Simulation summary

RbLaSiS4 [Pnma, No. 62] / r²SCAN+rVV10 / compression modulus 27 GPa
ZrNbMo [Imma, No. 74] / r²SCAN / compression modulus 169 GPa
LaPtSi2 [Cmcm] / r²SCAN / compression modulus 125 GPa
K6HgSe4 [P6_3mc, No. 186] / r²SCAN+rVV10 / compression modulus 21 GPa
Sr2PdIn2Sn4 [I4/mmm, No. 139] / r²SCAN / compression modulus 52 GPa
rock-salt NaBr [Fm-3m] / r²SCAN+rVV10 / compression modulus 24 GPa [experiment: bulk modulus = 19.6 GPa (adiabatic)]
Sr3CuIrO6 [C2/c] / r²SCAN / compression modulus 111 GPa
Pb4SSe2Te [P4/mmm, No. 123] / LDA / compression modulus 57 GPa
AgSnAsSe3 [P2_1/m, No. 11] / r²SCAN+rVV10 / compression modulus 31 GPa
Sr3LaPd8 [R3m, No. 160] / r²SCAN / compression modulus 95 GPa
HfNb2Mn3 [P4/mmm] / r²SCAN / compression modulus 201 GPa
HfNbPt6 [P6_3/mmc, No. 194] / r²SCAN / compression modulus 261 GPa
Mg10Ni9O21 [P-3c1, No. 165] / r²SCAN+U / compression modulus 170 GPa
MnV2(PO4)2 [P2_1/c, No. 14] / r²SCAN+U / compression modulus 95 GPa
HfTi2N4 [Cmcm] / r²SCAN+rVV10 / compression modulus 273 GPa
TaNbAsP [Cm, No. 8] / GGA-PBEsol / compression modulus 196 GPa
BeAl2SiN4 [I-42m, No. 121] / r²SCAN / compression modulus 219 GPa
CoMnAl2O6 [R3, No. 146] / r²SCAN+U / compression modulus 233 GPa
HgMoO4 [C2/c, No. 15], fixed MnMoO4 cell / rVV10 / compression modulus 136 GPa
Zr3Cu3O [Fd-3m] / r²SCAN / compression modulus 155 GPa
Al6PAs5 [R3] / GGA-PBEsol / compression modulus 75 GPa
Cu2Mg(PO4)2 [P1] / r²SCAN+U+rVV10 / compression modulus 100 GPa
Ni21SnB20 [Pm-3m, No. 221] / r²SCAN / compression modulus 210 GPa
Li3ScBi2 [P-3m1, No. 164] / r²SCAN / compression modulus 43 GPa